Calculations on Ag3ZnF8 (Cm, #8) with r2SCAN meta-GGA yield an energy above the convex hull of 94 meV atom⁻¹, a cohesive energy (E_coh) of 2.98 eV/atom and a D_calc of 4.57 g cm⁻³.
Calculations on Rb2CdU3S8 (R3m, #160) with r2SCAN+rVV10 yield an energy above the convex hull of 51 meV atom⁻¹, a cohesive energy (E_coh) of 4.83 eV/atom, a D_calc of 4.64 g cm⁻³ and a ΔE_f with SOC of -1.574 eV/atom.
With r2SCAN+U, we obtain for HgNiF2 (Fdd2, #43) an energy above the convex hull of 256 meV atom⁻¹, a D_calc of 7.47 g cm⁻³ and a ΔE_f with SOC of -1.460 eV/atom.
Calculations on YOs3O9 (P21/m, #11) with r2SCAN meta-GGA yield an energy above the convex hull of 0.0 meV atom⁻¹, a cohesive energy (E_coh) of 5.82 eV/atom, a D_calc of 8.72 g cm⁻³ and a ΔE_f with SOC of -1.672 eV/atom.
Calculations on LaNI (C2/m, #12) with r2SCAN+rVV10 yield an energy above the convex hull of 37 meV atom⁻¹, a cohesive energy (E_coh) of 5.07 eV/atom, a D_calc of 5.83 g cm⁻³ and a ΔE_f with SOC of -1.572 eV/atom.
Calculations on Sr2CuUS5 (Cmc21, #36) with r2SCAN meta-GGA yield an energy above the convex hull of 0.0 meV atom⁻¹, a cohesive energy (E_coh) of 4.87 eV/atom, a D_calc of 4.97 g cm⁻³ and a ΔE_f with SOC of -1.800 eV/atom.
With r2SCAN meta-GGA, we obtain for KVP2S7 (C2, #5) an energy above the convex hull of 0.0 meV atom⁻¹, a cohesive energy (E_coh) of 3.75 eV/atom and a D_calc of 2.34 g cm⁻³.
Calculations on Rb2MoO3(SeO3) (Pnma, #62) with r2SCAN meta-GGA yield an energy above the convex hull of 0.0 meV atom⁻¹, a cohesive energy (E_coh) of 4.52 eV/atom and a D_calc of 4.20 g cm⁻³.
Calculations on orthorhombic KSCN with r2SCAN meta-GGA yield an energy above the convex hull of 34 meV atom⁻¹, a cohesive energy (E_coh) of 4.58 eV/atom and a D_calc of 1.92 g cm⁻³. In experiments on it, the density is 1.91 g/cm³.
Calculations on Ra2OsO5(OH) (Cm) with r2SCAN meta-GGA yield an energy above the convex hull of 0.0 meV atom⁻¹, a cohesive energy (E_coh) of 5.02 eV/atom, a D_calc of 7.92 g cm⁻³ and a ΔE_f with SOC of -1.978 eV/atom.
Calculations on Rb2KTlF6 (P21/c) with r2SCAN meta-GGA yield an energy above the convex hull of 0.0 meV atom⁻¹, a cohesive energy (E_coh) of 3.63 eV/atom, a D_calc of 4.49 g cm⁻³ and a ΔE_f with SOC of -2.650 eV/atom.
With r2SCAN meta-GGA, we obtain for CaY2H8 (Immm, #71) an energy above the convex hull of 20 meV atom⁻¹, a cohesive energy (E_coh) of 3.32 eV/atom and a D_calc of 3.54 g cm⁻³.
Calculations on AgClF (C2/c, #15) with r2SCAN meta-GGA yield an energy above the convex hull of 4 meV atom⁻¹, a cohesive energy (E_coh) of 2.61 eV/atom and a D_calc of 4.47 g cm⁻³.
Calculations on Ba5In4Po4S7 (Imm2) with r2SCAN+rVV10 yield an energy above the convex hull of 13 meV atom⁻¹, a cohesive energy (E_coh) of 4.14 eV/atom, a D_calc of 5.65 g cm⁻³ and a ΔE_f with SOC of -1.457 eV/atom.
Calculations on Sr5V3O12(O2) (P63/m, #176) with r2SCAN meta-GGA yield an energy above the convex hull of 0.0 meV atom⁻¹, a cohesive energy (E_coh) of 5.79 eV/atom and a D_calc of 4.17 g cm⁻³.
With r2SCAN meta-GGA, we obtain for Ra4ZrRu3O12 (R-3m) an energy above the convex hull of 0.0 meV atom⁻¹, a cohesive energy (E_coh) of 5.61 eV/atom, a D_calc of 8.45 g cm⁻³ and a ΔE_f with SOC of -2.381 eV/atom.
With r2SCAN+U, we obtain for K3Ca2VF9 (P-3m1, #164) an energy above the convex hull of 23 meV atom⁻¹ and a D_calc of 2.89 g cm⁻³.
Calculations on Li2PbThTe4 (P2/m, #10) with r2SCAN+rVV10 yield an energy above the convex hull of 24 meV atom⁻¹, a cohesive energy (E_coh) of 3.91 eV/atom, a D_calc of 6.55 g cm⁻³ and a ΔE_f with SOC of -1.047 eV/atom.
Calculations on K2CrTe3O12 (C2/m, #12) with r2SCAN meta-GGA yield an energy above the convex hull of 0.0 meV atom⁻¹, a cohesive energy (E_coh) of 4.03 eV/atom, a D_calc of 4.66 g cm⁻³ and a ΔE_f with SOC of -1.453 eV/atom.
Calculations on K2ZrCl4F2 (C2/m, #12) with r2SCAN+rVV10 yield an energy above the convex hull of 43 meV atom⁻¹, a cohesive energy (E_coh) of 4.41 eV/atom and a D_calc of 2.69 g cm⁻³.
Calculations on C8H12O8Si (P-421c) with r2SCAN+rVV10 yield an energy above the convex hull of 179 meV atom⁻¹, a cohesive energy (E_coh) of 4.84 eV/atom and a D_calc of 1.60 g cm⁻³.
Calculations on CsZr2Br9 (P2/c) with r2SCAN+rVV10 yield an energy above the convex hull of 1 meV atom⁻¹, a cohesive energy (E_coh) of 3.88 eV/atom and a D_calc of 4.30 g cm⁻³.
Calculations on Na5MnI8 (Cmmm, #65) with r2SCAN+U+rVV10 yield an energy above the convex hull of 60 meV atom⁻¹, a D_calc of 3.98 g cm⁻³ and a ΔE_f with SOC of -1.163 eV/atom.
With r2SCAN+rVV10, we obtain for K2CuAsCl6 (C2) an energy above the convex hull of 23 meV atom⁻¹, a cohesive energy (E_coh) of 3.09 eV/atom and a D_calc of 2.88 g cm⁻³.
Calculations on BaAgScS3 (Cmcm, #63) with r2SCAN meta-GGA yield an energy above the convex hull of 47 meV atom⁻¹, a cohesive energy (E_coh) of 4.72 eV/atom and a D_calc of 4.68 g cm⁻³.
Calculations on GeH2SI2 (Cmc21) with r2SCAN+rVV10 yield an energy above the convex hull of 63 meV atom⁻¹, a cohesive energy (E_coh) of 2.63 eV/atom, a D_calc of 3.46 g cm⁻³ and a ΔE_f with SOC of -0.172 eV/atom.
With r2SCAN meta-GGA, we obtain for Sr3Ce3NpN8 (R-3m, #166) an energy above the convex hull of 7 meV atom⁻¹, a cohesive energy (E_coh) of 5.38 eV/atom, a D_calc of 6.46 g cm⁻³ and a ΔE_f with SOC of -1.406 eV/atom.
Calculations on MgInGaO4 (R3m, #160) with r2SCAN meta-GGA yield an energy above the convex hull of 30 meV atom⁻¹, a cohesive energy (E_coh) of 4.87 eV/atom and a D_calc of 5.58 g cm⁻³.
With r2SCAN+U+rVV10, we obtain for K3MoCl6 (P21/c, #14) an energy above the convex hull of 0.0 meV atom⁻¹ and a D_calc of 2.62 g cm⁻³.
Calculations on Cu2CrSe4 (P-42m) with r2SCAN+rVV10 yield an energy above the convex hull of 152 meV atom⁻¹, a cohesive energy (E_coh) of 3.55 eV/atom and a D_calc of 5.27 g cm⁻³.
Calculations on Sr3PuO6 (R-3, #148) with r2SCAN meta-GGA yield an energy above the convex hull of 0.0 meV atom⁻¹, a cohesive energy (E_coh) of 5.64 eV/atom, a D_calc of 5.79 g cm⁻³ and a ΔE_f with SOC of -3.124 eV/atom. As measured, Sr3PuO6 (phase not stated) has a formation enthalpy of -3.1529 eV/atom (single crystal, 298.15 K).
With r2SCAN meta-GGA, we obtain for RbK2LiH4 (Cmcm) an energy above the convex hull of 35 meV atom⁻¹, a cohesive energy (E_coh) of 1.96 eV/atom and a D_calc of 1.76 g cm⁻³.